Computed values

According to r2SCAN+rVV10, ScGaSb2 (space group Pmn21) has a density of 5.52 g/cm³, an energy above competing phases of 150 meV/atom, a cohesive energy of 3.73 eV/atom and a states at Fermi level of 0.17 per eV per atom.

At the DFT (r2SCAN) level, Co8Pt (space group I4/mmm) shows a density of 10.77 g/cm³, a cohesive energy of 4.82 eV/atom and a states at Fermi level of 0.70 per eV per atom.

According to r2SCAN+U, WScOF$_5$ (space group No. 87) has a density of 4.50 g/cm³ and an energy above competing phases of 23 meV/atom.

In experiments on ThTi2O6 (C2/m), the density is 6.08 g/cm³ (β, brannerite, single crystal, from lattice constants, X-ray). At the r2SCAN+rVV10 level, ThTi2O6 (space group C2/m) shows a density of 6.12 g/cm³, an energy above competing phases of 10 meV/atom and a cohesive energy of 7.36 eV/atom.